HSE06+D3 predicts that CH4N2Se in Pmc21 (at p = 2 GPa) has a volume of 10.4 Å³/atom.
PET-OMat-S (machine-learned potential) predicts that Hf3IrAu2Al3 in P-62m (at p = 8 GPa) has a volume of 17.1 Å³/atom.
OFR2 gives MgVO3 in Cmcm (-3% (010) biaxial strain) a largest spin moment on one atom of 0.987 μB and a median energy of the optical transitions of 6.936 eV.
r2SCAN+rVV10 shifted to the HSE06 gap gives CsKGa2Br8 in R-3 a refractive index at 589 nm (across c) of 1.80 and a refractive index at 589 nm (along c) of 1.79.
DFT (r2SCAN) gives Sc4Ru5Al in P4/mmm an electrons per atom (filled shells, Sc 3d) of 1.8, a band centre from the Fermi level (filled shells, Sc 3d) of -1.84 eV, an electrons per atom (filled shells, Ru 4d) of 7.6, a band centre from the Fermi level (filled shells, Ru 4d) of -1.74 eV, an electrons per atom (filled shells, Al 3p) of 2.0 and a band centre from the Fermi level (filled shells, Al 3p) of -3.20 eV.
DFT (r2SCAN) gives HgGaAlS4 in I-4 an energy above hull of 1 meV/atom, a cohesive energy of 3.50 eV/atom, a density of 4.43 g/cm³ and a formation energy with spin-orbit coupling of -0.836 eV/atom.
hybrid DFT (HSE06) gives La6AsP5 in C2/m a computed least direct gap of 0.48 eV and a computed band gap with spin-orbit coupling of 0.00 eV.
DFT (r2SCAN) predicts that Rb2UO2Cl4·2H2O in P-1 has a rms displacement along one axis at 298 K (Rb) of 0.194 Å, a rms displacement along one axis at 298 K (U) of 0.161 Å, a rms displacement along one axis at 298 K (O) of 0.208 Å, a rms displacement along one axis at 298 K (H) of 0.293 Å and a rms displacement along one axis at 298 K (Cl) of 0.208 Å.
DFT (r2SCAN) gives Ni2GaSi in P4/mmm a field gradient Vzz (Ni) of 0.49 ×10²¹ V/m², a field gradient's asymmetry (Ni) of 0.00, a quadrupole coupling size (Ni) of 1.94 MHz, a highest NQR line (Ni) of 0.968 MHz, a field gradient Vzz (Ga) of -0.42 ×10²¹ V/m² and a field gradient's asymmetry (Ga) of 0.00.
DFT (r2SCAN) gives Pd2Pt3Zn3 in Immm an elastic constant (C11) of 221 GPa, an elastic constant (C12) of 161 GPa, an elastic constant (C13) of 176 GPa, an elastic constant (C22) of 245 GPa, an elastic constant (C23) of 167 GPa and an elastic constant (C33) of 245 GPa.
DFT (r2SCAN) predicts that Ca2NpF8 in I4/mmm has a volume of 14.9 Å³/atom.
DFT-PBEsol predicts that Ge2SiC in P3m1 has a density of states within about 0.4 eV of the Fermi level of 0.181 states/eV per atom.